Computed values

| formula | symmetry | theory | result |
|---|---|---|---|
| In₃GaAs₄ (indium gallium arsenide) | Pmm2 | SevenNet-0 (machine-learned potential) | cell volume V (8 atoms) 225.0 Å³ |
| CaMg₃Te₄ (calcium magnesium telluride) | I4̄2m | HSEsol | cell volume V 567.8 Å³; number of atoms in the cell 16 |
| LaPdAl2 | Cmcm | r2SCAN | cell volume V (Z = 4) 344.0 Å³ |
| NbMn₈Co₃ intermetallic | P3m1 | N12 | cell volume V 134.0 Å³; number of atoms in the cell 12 |